{"formula": "YAcW2N6", "sg": "C2/c", "xc": "DFT-r2SCAN", "mh* at 22° from [10−1] [m₀]": 0.80, "hole eff. mass (b direction) [m₀]": 1.7, "mh* at 10° from [101] [m₀]": 3.6}
{"formula": "CaZn5", "sg": "P6/mmm", "case": "(10-10) surface, ending in half a plane of Zn over 2 Zn and, on the other side, ending in half a plane of Zn over CaZn", "xc": "DFT-r2SCAN", "average surface energy [J m-2]": 1.12, "azimuthally averaged mean surface stress (tensile > 0) [N/m]": 0.5}
{"formula": "NiCuLa2O6", "sg": "R-3", "xc": "r²SCAN+U", "resistivity–mean free path product along the worst axis [×10⁻¹⁶ Ω m²]": 32.0, "current spin polarisation P [%]": -100}
{"formula": "SnIrNiLaP", "sg": "P4/nmm", "case": "193Ir Mössbauer effect", "xc": "DFT-r2SCAN", "δIS (Ir, rel. to Ir metal) [mm/s]": -0.91}
{"formula": "Rb2UTaO6", "sg": "Fm-3m", "xc": "r²SCAN+U", "electron DOS mass mde [m₀]": 8.6, "CB effective density of states at room temperature [per cm³]": 6.4e+20, "energy of the next same-spin conduction band above the lowest conduction band [eV]": 0.00, "hole density-of-states effective mass [m₀]": 37, "Nv at room temperature [per cm³]": 5.7e+21, "energy separation to the next valence band of the same spin [eV]": 0.72}
{"formula": "cesium lithium chromate", "sg": "F-43m", "xc": "DFT-HSE06", "Δn at 193 nm (HSE06 bands)": 0.000, "real part of the complex refractive index at 193 nm from HSE06 bands": 2.14}
{"formula": "Au2PdF6", "sg": "P-1", "xc": "r²SCAN+rVV10 shifted to the HSE06 gap", "refractive index in the long-wavelength limit": 2.28, "electronic contribution to the dielectric constant": 5.19, "n at 589 nm": 2.79, "birefringence in the long-wavelength limit": 0.933, "birefringence at 589 nm": 1.744, "absorption threshold for vertical transitions at α = 1 μm⁻¹ [eV]": 1.99}
{"formula": "melt-quenched amorphous In-Zn-O (cation ratio In:Zn = 56:44)", "xc": "r²SCAN+rVV10", "remark": "a learned potential made the glass; this method failed its lab check; its conductivities tend to be low", "thermal conductivity (Allen-Feldman, 300 K) [W m⁻¹ K⁻¹]": 0.782, "Dth at room temperature [mm²/s]": 0.304}